[r2SCAN with spin–orbit coupling] AgCuZnSiTe₄ (I4̄), holes (remark: The undoped crystal's own electrons and holes change the coefficient by 10 μV/K or more up to 10¹⁹ per cm³ at 600 K and up to 10¹⁹ at 900 K, and the second set's often at heavier doping and lower temperature too. Those values, of which some even have their sign reversed, hang on the gap, and on giving electrons and holes the same relaxation time. r2SCAN usually makes a gap too narrow. HSE06 gives these bands a gap of 0.79 eV): absolute Seebeck coefficient S(T = 300 K) at doping level N = 1e+18 cm⁻³ = 356 μV K⁻¹, absolute Seebeck coefficient S(T = 300 K) at doping level N = 1e+19 cm⁻³ = 199 μV K⁻¹, absolute Seebeck coefficient S(T = 300 K) at doping level N = 1e+20 cm⁻³ = 102 μV K⁻¹, absolute Seebeck coefficient S(T = 300 K) at doping level N = 1e+21 cm⁻³ = 39 μV K⁻¹
[r2SCAN+rVV10] Fe₂VSe₃ (P2₁/m): D_calc = 5.47 g/cm^3, E_hull (compound itself excluded from the hull) = 43 meV atom⁻¹, cohesive energy = 4.38 eV atom⁻¹
[r²SCAN] BaZnO2 (Pnma), at 300 K: phonon frequency at 50% of cumulative κ_lat (grain size 100 nm) = 65 cm⁻¹, phonon frequency at 90% of cumulative κ_lat (grain size 100 nm) = 136 cm⁻¹
[r²SCAN] perovskite-type PrRh₃B: D_calc = 9.98 g/cm^3, E_hull (compound itself excluded from the hull) = -48 meV atom⁻¹, density of states at the Fermi level = 0.55 per eV per atom
[AMSET without the carriers' screening of phonons (r2SCAN's bands fitted to HSE06's, with spin-orbit coupling)] Zn₅SeS₄ (I4̄m2): electron mobility at 900 K (AMSET) = 52 cm²/Vs, n-type PF_max at 900 K calculated with AMSET = 4.6 μW/(cm K²), n-type Seebeck coefficient S (10¹⁹ cm⁻³, 900 K, AMSET) = -232 μV K⁻¹, zT_max (n-type, 900 K, assumed κ_lat) = 0.32, AMSET electron mobility along the second-best axis at 900 K = 53 cm²/Vs, intrinsic electron–polar-phonon scattering rate at 900 K = 151.4 per ps
[r2SCAN+rVV10] amorphous antimony-selenium (36 at.% Sb and 64 at.% Se) (remark: a learned potential made the glass; its conductivities tend to be high): Cahill-Pohl minimum thermal conductivity at 300 K = 0.26 W/m-K, high-temperature limit of the Cahill-Pohl minimum thermal conductivity = 0.26 W/m-K, longitudinal sound speed cL = 2.20 km/s, shear wave velocity = 1.18 km/s
[r²SCAN] Hf₃B₄ (Immm): Hf rms displacement from equilibrium along a, ⟨u_a²⟩^(1/2), at 298 K = 0.045 angstrom, square root of the b-axis mean-square displacement of Hf at 298 K = 0.047 angstrom, Hf c-axis RMS displacement at 298 K = 0.045 angstrom, B rms displacement from equilibrium along a, ⟨u_a²⟩^(1/2), at 298 K = 0.059 angstrom, square root of the b-axis mean-square displacement of B at 298 K = 0.062 angstrom, B c-axis RMS displacement at 298 K = 0.064 angstrom
[r²SCAN] Sc₆Rh₅Cu (Immm): Vzz at the Cu nucleus = 0.52 ×10²¹ V/m², electric field gradient asymmetry η at the copper nucleus = 0.31, Cu quadrupolar coupling magnitude = 2.74 MHz, highest Cu NQR frequency = 1.39 MHz
[PET-OMat-S (machine-learned potential)] Zn3SnTe4 (I-42m): minimum optical phonon frequency ω_min at the Γ point (imaginary modes negative) = 34.40 cm⁻¹
[r2SCAN0] Cs₂AgF₄ (Cmce): lattice constant a = 14.189 angstrom, cell length b = 6.453 angstrom, unit-cell edge length c = 6.453 angstrom
[r²SCAN] Pt₃InSb₂ (Cmcm): 5s orbital population per Sb atom (occupied states) = 1.7, barycentre of the filled part of the Sb 5s band referenced to the Fermi energy = -9.98 eV, 5p orbital population per Sb atom (occupied states) = 3.2, barycentre of the filled part of the Sb 5p band referenced to the Fermi energy = -4.32 eV
[r2SCAN+rVV10] NaLi₂CeBi₂ (P3̄m1): splitting between the top valence band and the next same-spin band = 0.09 eV
[r²SCAN] CaAl₂O(BO₃)₂ (R3̄c), neutral Al vacancy (V_Al), Al-rich: ΔEf = 12.4 eV
[r2SCAN+rVV10 with HSE06 band edges] AlSiSe3 (P-31m), As on Se's site: zero-phonon line for electron capture in charge state 0 = 1.51 eV, relaxation energy E_rel (electron capture, initial charge 0) = 0.54 eV, average vibrational quantum for electron capture by a centre of charge 0 = 33 meV, lower limit of the Huang-Rhys parameter for electron capture at q = 0 = 16.3, classical nonradiative multiphonon (NMP) barrier for electron capture in charge state 0 = 0.43 eV, PL peak position for radiative electron capture by the 0 charge state = 0.96 eV
[r²SCAN] Ba₅SnI₅ (C2/m): D_calc = 4.48 g/cm^3, E_hull (compound itself excluded from the hull) = -3 meV atom⁻¹, cohesive energy = 3.45 eV atom⁻¹, density of states at the Fermi level = 0.35 per eV per atom
[r2SCAN+rVV10] Cs₂KPBr₆ (P2₁/c): calculated minimum direct band gap = 2.80 eV
[r2SCAN+rVV10] SnTeS₄ (C2/m): ΔHf = -0.2 eV atom⁻¹
[r²SCAN] FePd₂Pt₃ (Cmmm): volume per atom = 15 Å3/atom
[r2SCAN+rVV10] CdSbS2Br (C2/m), at 300 K: phononic part of the thermal conductivity for heat flow along the crystallographic a axis = 0.76 W/m-K, lattice contribution to the b-axis thermal conductivity = 1.7 W/m-K, lattice thermal conductivity along [001] = 0.69 W/m-K
[PBEsol] LaCu₂Al₃ (P6/mmm): elastic constant C33 = 185.6 GPa, elastic constant C44 = 77.21 GPa, Poisson's ratio (Voigt–Reuss–Hill average) = 0.238, longitudinal acoustic velocity (polycrystalline average) = 5.747 km/s, polycrystalline shear wave velocity = 3.371 km/s, Debye temperature derived from elastic moduli = 430.1 K
[r²SCAN] Ba₁₂Sr₆Mg (R3̄) (remark: metallic, and in good metals electrons carry most of the heat): Pugh's ratio B/G = 2.19, vl = 2.19 km/s, shear-wave speed cs = 1.17 km/s, mean sound velocity vm = 1.30 km/s, Debye temperature θD = 98 K, minimum lattice thermal conductivity κ_min = 0.16 W/m-K
[r²SCAN] TcBe₈Al₃ (P3m1): density of states at the Fermi energy = 0.21 per eV per atom
[r2SCAN with HSE06 band edges] Hf₃ZrO₈ (P1̄), Zr vacancy (V_Zr) (remark: further charges may be stable): donor level (0/+1) above Ev = 0.65 eV, donor level (0/+1) below Ec = 4.87 eV, transition level (−3/0) above Ev = 1.80 eV, transition level (−3/0) below Ec = 3.71 eV, transition level (−4/−3) above Ev = 2.07 eV, transition level (−4/−3) below Ec = 3.44 eV
[r2SCAN+rVV10] GeOSe (P2₁/c): stiffness coefficient c11 = 20.3 GPa, stiffness coefficient c12 = 8.4 GPa, stiffness coefficient c13 = 19.8 GPa, stiffness coefficient c22 = 42.3 GPa, stiffness coefficient c23 = 9.6 GPa, stiffness coefficient c33 = 88.2 GPa